{"compound": "NaNbO2", "space_group": "P63/mmc", "method": "a calculation of effective masses (r2SCAN on HSE06's structure, without spin-orbit coupling)", "minimum eigenvalue of the hole effective-mass tensor [m_e]": 0.58, "maximum eigenvalue of the hole effective-mass tensor [m_e]": 1.34, "separation ΔE between the top valence band and the next lower band at the hole band edge [eV]": 0.50, "smallest splitting between the lowest and next conduction bands near the conduction band minimum [eV]": 0.09, "closest approach in energy of the top valence band to the next lower band around the VBM [eV]": 0.26}
{"compound": "CdBeF4", "space_group": "I41/a", "method": "r2SCAN", "formation enthalpy [eV/atom]": -3.0}
{"compound": "WTiC2", "space_group": "P-6m2", "method": "PBEsol", "theoretical density [g/cm^3]": 10.26, "⟨dNN⟩ [Å]": 2.181, "length of lattice vector a [Å]": 2.937, "c-axis length [Å]": 5.544, "mean distance d_avg of the 6 nearest atoms from the Ti site [Å]": 2.208}
{"compound": "PtAg", "space_group": "P6_3/mmc", "method": "phonons alone in PBEsol, at 300 K", "electron MFP at room temperature [nm]": 24.5}
{"compound": "ScAuO2", "space_group": "P6_3/mmc", "method": "PBEsol", "remark": "without LO-TO splitting", "maximum zone-center phonon frequency (no LO-TO splitting) [cm-1]": 694}
{"compound": "Sb2Al2P3As", "space_group": "P3m1", "method": "PBEsol", "density of states within about 0.2 eV of the Fermi energy [states/eV per atom]": 0.375}
{"compound": "HfZrO4", "space_group": "P2_1/c", "method": "PBE", "structural energy difference relative to the Pban form [meV/atom]": -11.93}
{"compound": "CaCd2Sb2", "space_group": "P-3m1", "method": "r2SCAN", "formation enthalpy [eV/atom]": -0.6}
{"compound": "Sn3Si5", "space_group": "P-4m2", "method": "GFN1-xTB (tight binding)", "lowest zone-center optical phonon frequency (negative if imaginary) [cm-1]": 22.92}
{"compound": "Ag3MnV2O8", "space_group": "C2/m", "method": "r2SCAN+U", "calculated energy gap [eV]": 1.2}
{"compound": "Ga2SbF", "space_group": "P-6m2", "method": "rev-vdW-DF2", "length of lattice vector a [Å]": 3.644, "c-axis length [Å]": 17.36, "theoretical density [g/cm^3]": 4.662, "⟨dNN⟩ [Å]": 2.437}
{"compound": "YHgTlPb", "space_group": "P4_2/mmc", "method": "PBEsol, at 300 K with vibrations", "PBEsol volume at room temperature including vibrational effects [Å³/atom]": 25.61}
{"compound": "Na4NpO5", "space_group": "I4/m", "method": "PBE", "theoretical density [g/cm^3]": 4.99, "energy above the lowest-energy combination of other phases [meV/atom]": -45, "energy of cohesion [eV/atom]": 4.72}
{"compound": "K3Au3Sb2", "space_group": "R-3m", "system": "carriers: electrons", "method": "a thermal average over PBEsol's bands (fitted to HSE06's, with spin-orbit coupling)", "m*_cond (electrons) [m_e]": 0.23}
{"compound": "TiVO4", "space_group": "I-4m2", "method": "PBEsol", "cell volume per atom [Å³/atom]": 11}
{"compound": "ZnTe", "method": "PBEsol", "length of lattice vector a [Å]": 6.064, "theoretical density [g/cm^3]": 5.747, "⟨dNN⟩ [Å]": 2.626, "expt.": "a = 6.07 Å (zinc blende), density 5.639 g/cm³ (zincblende)"}